DFT results

Al6AuPdBa2 (space group R-3m, No. 166)
functional: r2SCAN
electric field gradient (EFG) V_zz at barium nuclei: -12.4 ×10²¹ V/m²
η of the EFG at Ba: 0.00
Ba quadrupolar coupling magnitude: 70.8 MHz
highest NQR transition frequency for Ba: 35.4 MHz
η of the EFG at Pd: 0.00

VRuBaO6 (space group P312, No. 149)
functional: r2SCAN
electric field gradient (EFG) V_zz at barium nuclei: -9.79 ×10²¹ V/m²
η of the EFG at Ba: 0.02
Ba quadrupolar coupling magnitude: 55.9 MHz
highest NQR transition frequency for Ba: 27.9 MHz
electric field gradient (EFG) V_zz at ruthenium nuclei: 1.44 ×10²¹ V/m²
η of the EFG at Ru: 0.05

MnBa2S4 (space group I4/mmm, No. 139)
functional: r²SCAN+rVV10
electric field gradient (EFG) V_zz at barium nuclei: -0.03 ×10²¹ V/m²
electric field gradient (EFG) V_zz at manganese nuclei: -0.73 ×10²¹ V/m²
η of the EFG at Mn: 0.00
Mn quadrupolar coupling magnitude: 5.82 MHz
highest NQR transition frequency for Mn: 1.75 MHz

NpPbNa2O6 (space group P2_1/c, No. 14)
functional: r2SCAN
electric field gradient (EFG) V_zz at sodium nuclei: -0.69 ×10²¹ V/m²
η of the EFG at Na: 0.03
Na quadrupolar coupling magnitude: 1.74 MHz
highest NQR transition frequency for Na: 0.869 MHz
electric field gradient (EFG) V_zz at lead nuclei: 5.03 ×10²¹ V/m²
η of the EFG at Pb: 0.86

(UO2)2(C2O4)(OH)2·2H2O (space group P-1, No. 2)
functional: r²SCAN+rVV10
electric field gradient (EFG) V_zz at uranium nuclei: 109 ×10²¹ V/m²
η of the EFG at U: 0.05
electric field gradient (EFG) V_zz at carbon nuclei: 4.78 ×10²¹ V/m²
η of the EFG at C: 0.15

Sc3TiFe8 (space group R3m)
functional: r2SCAN
electric field gradient (EFG) V_zz at titanium nuclei: -0.24 ×10²¹ V/m²
η of the EFG at Ti: 0.00
Ti quadrupolar coupling magnitude: 1.45 MHz
highest NQR transition frequency for Ti: 0.311 MHz

Hg4SiS6 (space group Cc)
functional: r2SCAN
electric field gradient (EFG) V_zz at silicon nuclei: -0.93 ×10²¹ V/m²
η of the EFG at Si: 0.91

BaFeIrO6 (space group P312)
functional: r²SCAN+U
electric field gradient (EFG) V_zz at oxygen nuclei: 7.86 ×10²¹ V/m²
η of the EFG at O: 0.09
O quadrupolar coupling magnitude: 4.87 MHz
highest NQR transition frequency for O: 1.46 MHz

HfPoS (space group P3m1, No. 156)
functional: r²SCAN+rVV10
electric field gradient (EFG) V_zz at sulfur nuclei: -0.45 ×10²¹ V/m²
η of the EFG at S: 0.00
S quadrupolar coupling magnitude: 0.758 MHz
highest NQR transition frequency for S: 0.379 MHz

Rh2NiMn (space group P4/mmm, No. 123)
functional: r2SCAN
electric field gradient (EFG) V_zz at manganese nuclei: 1.19 ×10²¹ V/m²
η of the EFG at Mn: 0.77
Mn quadrupolar coupling magnitude: 9.51 MHz
highest NQR transition frequency for Mn: 2.61 MHz
electric field gradient (EFG) V_zz at nickel nuclei: -0.61 ×10²¹ V/m²
η of the EFG at Ni: 0.14

C13H13NO6 (space group P-1)
functional: r²SCAN+rVV10
electric field gradient (EFG) V_zz at nitrogen nuclei: -2.56 ×10²¹ V/m²
η of the EFG at N: 0.11
N quadrupolar coupling magnitude: 1.27 MHz
highest NQR transition frequency for N: 0.987 MHz

In4Au3K (space group P4/mmm, No. 123)
functional: r2SCAN
electric field gradient (EFG) V_zz at potassium nuclei: 1.51 ×10²¹ V/m²
η of the EFG at K: 0.00
K quadrupolar coupling magnitude: 2.20 MHz
highest NQR transition frequency for K: 1.10 MHz
electric field gradient (EFG) V_zz at indium nuclei: -1.71 ×10²¹ V/m²
η of the EFG at In: 0.89

CoLa2NaO6 (space group P2_1/c, No. 14)
functional: r²SCAN+U
electric field gradient (EFG) V_zz at sodium nuclei: 0.38 ×10²¹ V/m²
η of the EFG at Na: 0.51
Na quadrupolar coupling magnitude: 0.956 MHz
highest NQR transition frequency for Na: 0.498 MHz
electric field gradient (EFG) V_zz at lanthanum nuclei: -9.33 ×10²¹ V/m²
η of the EFG at La: 0.48

Cd5GeBr12 (space group C2/m, No. 12)
functional: r²SCAN+rVV10
electric field gradient (EFG) V_zz at germanium nuclei: 0.74 ×10²¹ V/m²
η of the EFG at Ge: 0.00
Ge quadrupolar coupling magnitude: 3.50 MHz
highest NQR transition frequency for Ge: 0.583 MHz

Mn7SmO12 (space group Im-3, No. 204)
functional: r²SCAN+U
electric field gradient (EFG) V_zz at samarium nuclei: 0.00 ×10²¹ V/m²
electric field gradient (EFG) V_zz at oxygen nuclei: -6.48 ×10²¹ V/m²
η of the EFG at O: 0.47
O quadrupolar coupling magnitude: 4.01 MHz
highest NQR transition frequency for O: 1.16 MHz

monazite-type neodymium orthoarsenate
functional: r2SCAN
electric field gradient (EFG) V_zz at arsenic nuclei: -3.74 ×10²¹ V/m²
η of the EFG at As: 0.50
As quadrupolar coupling magnitude: 28.1 MHz
highest NQR transition frequency for As: 14.6 MHz

cubic barium ruthenium trioxide
functional: r2SCAN
electric field gradient (EFG) V_zz at barium nuclei: 0.00 ×10²¹ V/m²
electric field gradient (EFG) V_zz at ruthenium nuclei: 0.00 ×10²¹ V/m²
electric field gradient (EFG) V_zz at oxygen nuclei: 11.5 ×10²¹ V/m²
η of the EFG at O: 0.00
O quadrupolar coupling magnitude: 7.09 MHz
highest NQR transition frequency for O: 2.13 MHz

SnCu2P (space group Pmmn, No. 59)
functional: r2SCAN
electric field gradient (EFG) V_zz at phosphorus nuclei: -2.09 ×10²¹ V/m²
η of the EFG at P: 0.02

AgScSb2 (space group P4/nmm, No. 129)
functional: r2SCAN
electric field gradient (EFG) V_zz at scandium nuclei: 1.01 ×10²¹ V/m²
η of the EFG at Sc: 0.00
Sc quadrupolar coupling magnitude: 5.40 MHz
highest NQR transition frequency for Sc: 1.16 MHz
electric field gradient (EFG) V_zz at silver nuclei: 0.86 ×10²¹ V/m²
η of the EFG at Ag: 0.00

C12H11Cl2HgNO3 (space group P-1, No. 2)
functional: r²SCAN+rVV10
electric field gradient (EFG) V_zz at nitrogen nuclei: -6.76 ×10²¹ V/m²
N quadrupolar coupling magnitude: 3.34 MHz
highest NQR transition frequency for N: 2.58 MHz

U2PbS5 (space group P2_1/c, No. 14)
functional: r2SCAN
electric field gradient (EFG) V_zz at lead nuclei: -18.5 ×10²¹ V/m²
η of the EFG at Pb: 0.50

Sr(OH)F (space group Pmn21)
functional: r2SCAN
electric field gradient (EFG) V_zz at fluorine nuclei: 0.25 ×10²¹ V/m²
η of the EFG at F: 0.37

TaCuF6 (space group I4/m, No. 87)
functional: r2SCAN
electric field gradient (EFG) V_zz at copper nuclei: 0.057 ×10²¹ V/m²
η of the EFG at Cu: 0.09
Cu quadrupolar coupling magnitude: 0.305 MHz
highest NQR transition frequency for Cu: 0.153 MHz
electric field gradient (EFG) V_zz at tantalum nuclei: 0.64 ×10²¹ V/m²
η of the EFG at Ta: 0.04

NbKOI4 (space group C2, No. 5)
functional: r²SCAN+rVV10
electric field gradient (EFG) V_zz at potassium nuclei: 0.70 ×10²¹ V/m²
η of the EFG at K: 0.46
K quadrupolar coupling magnitude: 1.02 MHz
highest NQR transition frequency for K: 0.529 MHz
electric field gradient (EFG) V_zz at niobium nuclei: -13.3 ×10²¹ V/m²
η of the EFG at Nb: 0.13